When orthorhombic InSBr (indium sulfide bromide) (space group Pbca, No. 61) is calculated with HSE06, the volume is 35.8 Å³ per atom. We ran HSE06+D3 on Li2ZnSiTe4 (space group I-42m) and found that its volume is 26.9 Å³ per atom. We ran r2SCAN on rhombohedral BaIn4Pt2Rh (space group R-3m, No. 166) and found that its volume is 23.1 Å³ per atom. When orthorhombic GeMgPb2Te4 (space group Cmmm, No. 65) is calculated with r2SCAN, the volume is 31.2 Å³ per atom. We ran MACE-MPA-0 (machine-learned potential) on trigonal CaCd2O3 (space group P-3m1, No. 164) and found that its volume is 13.7 Å³ per atom. When trigonal CaF6InMn (space group P312, No. 149) is calculated with PBEsol (remark: doubtful), the volume is 16.6 Å³ per atom. We ran PBEsol on MgV2S6 (space group C2/m) (+3% biaxial strain in the (001) plane) and found that its volume is 22.9 Å³ per atom. When orthorhombic Ru2ThY (space group Amm2, No. 38) is calculated with r2SCAN, the volume is 21.6 Å³ per atom.